Calculated properties

At the r2SCAN+rVV10 level, InGaCl4 in Pnma shows an electric field gradient (EFG) V_zz at indium nuclei of -3.43 ×10²¹ V/m², an asymmetry parameter η of the In EFG tensor of 0.13, a magnitude of the In quadrupole coupling constant of 64.0 MHz, a highest nuclear quadrupole resonance frequency of indium of 10.7 MHz, an electric field gradient (EFG) V_zz at gallium nuclei of -0.97 ×10²¹ V/m² and an asymmetry parameter η of the Ga EFG tensor of 0.20.

At the r2SCAN+rVV10 level, PuSn2Sb in P4/mmm shows a Pu 6d orbital occupancy per atom of 2.6, an occupied Pu 6d band centre relative to E_F of -4.00 eV, a Pu 5f orbital occupancy per atom of 5.7, an occupied Pu 5f band centre relative to E_F of -0.79 eV, a Sn 5s orbital occupancy per atom of 1.4 and an occupied Sn 5s band centre relative to E_F of -7.04 eV.

At the r2SCAN+rVV10 level, C14H12F2N6O2S in P-1 shows a V/N of 9.9 A^3/atom.

At the r2SCAN+rVV10 level, Fr2AuAs in Cmcm shows a V/N of 37.4 A^3/atom.

According to DFT (r2SCAN), Na3BiO3 in I-43m has a n of 1.824.

According to the Boltzmann equation for a metal (r2SCAN, scaled by Ziman's formula, with PBEsol's spin-orbit correction), Sc3SnC in Pm-3m has an electrical resistivity due to phonon scattering at 77 K in the Ziman approximation, using r2SCAN with any correction for spin-orbit interaction of 2.27 micro-ohm cm.

According to an estimate of Ce³⁺'s light (r2SCAN+U ΔSCF and a learned potential's force constants, scaled to measurement), CsGdMgS3 in Cmcm has an estimated Ce³⁺ 5d→4f emission energy of 2.55 eV.

According to DFT (r2SCAN), Ni4ZnAl3 in P4/mmm has a Ni-3d N(E_F) per eV per Ni atom of 0.52, a Zn-3d N(E_F) per eV per Zn atom of 0.011 and an Al-3p N(E_F) per eV per Al atom of 0.25.

According to DFT (r2SCAN), CaCuZn2 in Cmcm has a small-sphere absorption in water over the 400–700 nm range of 23 μm²/μm³ and a small-sphere absorption in water over the 700–1350 nm range of 3.8 μm²/μm³.

At the r2SCAN+rVV10 level, SrIn2As2 in P63/mmc (T = 600 K) shows a lattice thermal conductivity along the a axis of 2.8 W/(m·K), a LTC along the b-axis of 2.8 W/(m·K) and a lattice part of the thermal conductivity along c of 2.1 W/(m·K).

At the hybrid DFT (HSE06) level, a Nb_La center in a-La18.18O63.64Si18.18 (avg. over sites) (remark: this method failed its lab check; a learned potential made the glass) shows a Hubbard correlation energy U_eff of the center with charge +1 of 0.86 eV and a Hubbard correlation energy U_eff of the center with charge 0 of 0.77 eV.

According to DFT (r2SCAN), Sc2MgN in Pmmn (remark: the magnetic order is undecided) has a maximum magnetic moment on an individual atom of 0.11 Bohr magnetons, a saturation magnetic polarisation J_s of 0.08 T and a magnitude of the spin polarization at the Fermi level of 10 %.